Calculated properties

formula, symmetry, functional, remark, result
GaAlGe2S6, P312, r2SCAN+D3(BJ), -, unit-cell volume 202.5 Å³; number of formula units Z 1; volume per atom 20.25 Å³
Co2LaCaSi4, Amm2, HSE, -, unit cell volume (Z = 2) 274.1 Å³; volume per atom 17.13 Å³
PtHfSe4, C2/m, r2SCAN+D3(BJ), -, unit-cell volume 284.1 Å³; number of formula units Z 2
AlMg2LuTe5, R-3m, r2SCAN+rVV10, -, volume of the unit cell (hexagonal axes) 1608 Å³; number of formula units Z 6
orthorhombic AlAgO2, -, r2SCAN+rVV10, -, volume of the conventional unit cell (Z = 4) 201.3 Å³
WTaSi4, Cmmm, r²SCAN, -, unit-cell volume 167.1 Å³; number of atoms in the cell 12
TiCu4S4, I-42m, r²SCAN, -, volume of the unit cell 309.2 Å³; number of atoms in the cell 18
MgP2O6, P-31m, HSE, -, unit cell volume (9 atoms) 77.63 Å³
Cd2CN2Cl2, C2/m, r²SCAN, -, volume of the conventional unit cell (Z = 2) 237.0 Å³
InAcS2, P2_1/m, GGA-PBEsol, -, unit-cell volume (Z = 2) 200.4 Å³
YCoIr4, Cmmm, GGA-PBEsol, -, unit-cell volume 192.7 Å³; number of formula units Z 2
AlCo2FeC, P4/mmm, GGA-PBEsol, -, volume of the unit cell 49.96 Å³; number of atoms in the cell 5
BiGa2As, P-4m2, PET-MAD-S 1.6 (machine-learned potential), -, unit cell volume (4 atoms) 109.0 Å³
BiCaNaSe3, Cm, r2SCAN+rVV10, -, unit cell volume 314.6 Å³; number of formula units Z 2
Sn2Sc6O, Fm-3m, r²SCAN, -, volume of the conventional unit cell (36 atoms) 718.6 Å³
InAlN2, P3m1, PET-OMat-S+D3(BJ) (machine-learned potential), -, unit cell volume 51.86 Å³; number of formula units Z 1
NbAs2, C2/m, GGA-PBE, -, conventional cell volume (Z = 4) 220.1 Å³
ordered W0.5Mo0.5S2, P-6m2, LDA, -, volume of the conventional unit cell (6 atoms) 102.4 Å³
NaCaScF6, P3, LDA, -, conventional cell volume (Z = 1) 94.78 Å³
Hf2VSe6, P-31m, r2SCAN+rVV10, -, cell volume 213.1 Å³; number of formula units Z 1
ordered Ba0.5Sr0.5NiRh2In4, P2/m, HSE, -, cell volume V 348.6 Å³; number of atoms in the cell 16
Heusler Ru2MnGa, Fm-3m, r2SCAN+rVV10, not the ground state, volume of the unit cell (Z = 4) 210.6 Å³
ScCu2InO4, P-3m1, GGA-PBEsol, -, volume of the unit cell (8 atoms) 105.1 Å³
CsH4F5, I-4, r²SCAN, -, conventional cell volume (20 atoms) 264.6 Å³
higher manganese silicide Mn4Si7, -, r²SCAN, -, unit cell volume (Z = 4) 513.0 Å³
V2SeS, P-6m2, r2SCAN+rVV10, -, unit cell volume 67.40 Å³; number of formula units Z 1; volume per atom 16.85 Å³
Ta3Ge2, P4/mbm, GGA-PBEsol, -, unit cell volume (10 atoms) 162.5 Å³
Ca3Rh2Zn4, C2/m, r²SCAN, -, unit-cell volume 366.1 Å³; number of formula units Z 2
Os2Hf, Fd-3m, r²SCAN, -, cell volume V (24 atoms) 397.2 Å³
GeSi3O8, Pmm2, GGA-PBEsol, -, volume of the conventional unit cell 198.0 Å³; number of atoms in the cell 24
InSb, P4/mmm, r2SCAN+rVV10, -, cell volume 56.77 Å³; number of atoms in the cell 2
Bi2Al2Y5, Cmce, r2SCAN+rVV10, -, volume of the conventional unit cell (Z = 4) 1010 Å³